Calculated properties

Within HSEsol, La2Sc2In2O (I4/mmm) is found to have a unit-cell volume of 338.0 Å³ and a number of formula units Z of 2.